Simulation summary

2H-MoTe$_2$ (P6$_3$/mmc, no. 194) by LDA => unit-cell volume 148.7 Å³, number of formula units Z 2
tetragonal Ag$_2$BaS$_2$ (I4$_1$/amd, no. 141) by PBEsol => unit-cell volume 511.9 Å³, number of atoms in the cell 20
ZrNb3Ru (R3m) by PBEsol => unit-cell volume (hexagonal axes, 15 atoms) 256.3 Å³, volume per atom 17.09 Å³
rock-salt AlAs (Fm-3m) by RPBE => unit-cell volume (Z = 4) 152.5 Å³, volume per atom 19.06 Å³